DFT results

Q: What does r2SCAN give for La2TiRh3As4 [No. 115]?
A: The colour CIELAB (L*) is 73, the colour CIELAB (a*) is 3, the colour CIELAB (b*) is 5 and the colour CIELAB (C*) is 6.

Q: What does r2SCAN+rVV10 with HSE06 band edges give for BiSe2 [No. 12]?
A: The n type limit below conduction band is -0.01 eV.

Q: What does r2SCAN+rVV10 give for NaScCl4 [No. 60]?
A: The highest phonon frequency is 387 cm-1, the highest longitudinal phonon frequency at gamma is 387 cm-1, the mean phonon frequency is 173 cm-1, the Debye temperature of the mean phonon frequency is 332 K, the widest phonon gap is 27 cm-1 and the zero point energy is 32.2 meV/atom.

Task: estimate the r2SCAN result for ScHfIr6 [No. 123].
Answer: mean Bader basin volume (Sc) 8.7 Å³, mean Bader basin volume (Hf) 10.8 Å³ and mean Bader basin volume (Ir) 17.0 Å³

Q: What does r2SCAN give for FeCoSn2(100) [No. 10] (terminated by a half layer of Fe over Co)?
A: The work function is 4.00 eV.

Q: What does r2SCAN+U give for Bi3MoO7 [No. 5]?
A: The field gradient Vzz (Mo) is 6.04 ×10²¹ V/m², the field gradient's asymmetry (Mo) is 0.99, the quadrupole coupling size (Mo) is 3.21 MHz and the highest NQR line (Mo) is 0.851 MHz.

Task: estimate the HSE06 result for Cs4RbAuO2Te [No. 123] (with the lattice vectors of Cs4RbAuO2Se).
Answer: calculated smallest direct gap 2.335 eV

Task: estimate the PBEsol result for chlorine on the oxygen site in MnRhAsO [No. 129] (1 of 8 replaced).
Answer: substitution energy 2.60 eV